crystal & symmetry & system & functional & remark & result \\
\hline
CsCeCuS3 (cesium cerium copper sulfide) & Cmcm & hole carriers & r2SCAN + spin-orbit coupling & The undoped crystal's own electrons and holes change the coefficient by 10 μV/K or more up to 10¹⁸ per cm³ at 600 K and up to 10¹⁹ at 900 K, and the second set's often at heavier doping and lower temperature too. Those values hang on the gap, and on giving electrons and holes the same relaxation time. r2SCAN usually makes a gap too narrow & thermoelectric power at 900 K and a carrier density of 1e+18 cm⁻³ 440 μV K⁻¹; thermoelectric power at 900 K and a carrier density of 1e+19 cm⁻³ 446 μV K⁻¹; thermoelectric power at 900 K and a carrier density of 1e+20 cm⁻³ 376 μV K⁻¹; thermoelectric power at 900 K and a carrier density of 1e+21 cm⁻³ 196 μV K⁻¹ \\
AlBiSe & Pnma & on the lattice of AlBiTe & evGW0@PBEsol & doubtful & extinction coefficient at 589 nm 0.348 \\
Lu6Si4O17 & P2/c & - & r2SCAN & - & calculated energy band gap 5.0 eV \\
ordered CdSnSb1.5As0.5 & C2 & - & HSE06 + spin-orbit coupling & - & intrinsic thermopower at 300 K -93 μV K⁻¹; intrinsic thermopower at 600 K -74 μV K⁻¹; intrinsic thermopower at 900 K -70 μV K⁻¹ \\
NaSrInF6 & P-31c & - & HSE06 & - & calculated energy band gap 7.8 eV \\
ordered Hf1.5Ti0.5CN & Pmm2 & on the lattice of Hf3ZrC2N2 & PBEsol & - & intrinsic resistivity at 300 K 16 μΩ·cm \\
LiCaSb & Pnma & (001) surface, 8.2 Å film & PBEsol & - & avg. NN distance rNN 2.848 Å; geometric slab thickness excluding atomic radii 6.882 Å; shortest interatomic distance 2.719 Å \\
FrLaF4 (francium lanthanum fluoride) & Pnma & - & r2SCAN & - & closest La–F contact distance 2.32 Å; closest Fr–F contact distance 2.92 Å \\